r2SCAN+rVV10 predicts that monoclinic Nb2RhSe6 (space group C2/m, No. 12) has a free-carrier plasma energy without interband screening of 2.37 eV, a minimum unscreened plasma energy over polarizations of 0.63 eV, an energy of the lowest plasmon mode of 7.75 eV, a percentage of solar radiation absorbed by an opaque slab of 61 %, a light transmittance τ_v of a 10 nm layer of 39 % and a spectral extent of optical hyperbolicity of 0.19 eV.
DFT-r2SCAN predicts that tetragonal Er2Mg (space group I4/mmm, No. 139) has a free-carrier plasma energy without interband screening of 3.02 eV, a minimum unscreened plasma energy over polarizations of 2.79 eV, an energy of the lowest plasmon mode of 12.35 eV, a percentage of solar radiation absorbed by an opaque slab of 42 %, a light transmittance τ_v of a 10 nm layer of 24 % and a spectral extent of optical hyperbolicity of 0.00 eV.
DFT-r2SCAN gives hexagonal Mg14CuSn (space group P-6m2, No. 187) a free-carrier plasma energy without interband screening of 5.28 eV, a minimum unscreened plasma energy over polarizations of 5.11 eV, an energy of the lowest plasmon mode of 11.47 eV, a plasmonic quality factor −ε_1/ε_2 at 633 nm of 2.1, a percentage of solar radiation absorbed by an opaque slab of 15 % and a light transmittance τ_v of a 10 nm layer of 20 %.
DFT-r2SCAN gives tetragonal Sr2Rh3ZnSn4 (space group P-4m2, No. 115) a free-carrier plasma energy without interband screening of 4.37 eV, a minimum unscreened plasma energy over polarizations of 3.20 eV, an energy of the lowest plasmon mode of 11.95 eV, a plasmonic quality factor −ε_1/ε_2 at 633 nm of 0.40, a percentage of solar radiation absorbed by an opaque slab of 37 % and a light transmittance τ_v of a 10 nm layer of 37 %.
DFT-r2SCAN predicts that tetragonal Ti3Ir2Au (space group P4/mmm, No. 123) has a free-carrier plasma energy without interband screening of 4.50 eV, a minimum unscreened plasma energy over polarizations of 3.58 eV, an energy of the lowest plasmon mode of 12.48 eV, a percentage of solar radiation absorbed by an opaque slab of 42 %, a light transmittance τ_v of a 10 nm layer of 18 % and a spectral extent of optical hyperbolicity of 0.00 eV.
DFT-r2SCAN predicts that monoclinic ScPt2Si3 (space group C2/m, No. 12) has a free-carrier plasma energy without interband screening of 3.20 eV, a minimum unscreened plasma energy over polarizations of 2.20 eV, an energy of the lowest plasmon mode of 19.27 eV, a percentage of solar radiation absorbed by an opaque slab of 50 %, a light transmittance τ_v of a 10 nm layer of 25 % and a spectral extent of optical hyperbolicity of 0.00 eV.
DFT-r2SCAN predicts that orthorhombic CaGe (space group Cmcm, No. 63) has a free-carrier plasma energy without interband screening of 2.48 eV, a minimum unscreened plasma energy over polarizations of 1.66 eV, an energy of the lowest plasmon mode of 13.63 eV, a percentage of solar radiation absorbed by an opaque slab of 59 %, a light transmittance τ_v of a 10 nm layer of 27 % and a spectral extent of optical hyperbolicity of 0.07 eV.
DFT-r2SCAN gives orthorhombic Ca2PdSn (space group Amm2, No. 38) a free-carrier plasma energy without interband screening of 3.82 eV, a minimum unscreened plasma energy over polarizations of 2.54 eV, an energy of the lowest plasmon mode of 6.73 eV, a plasmonic quality factor −ε_1/ε_2 at 633 nm of 0.51, a percentage of solar radiation absorbed by an opaque slab of 46 % and a light transmittance τ_v of a 10 nm layer of 40 %.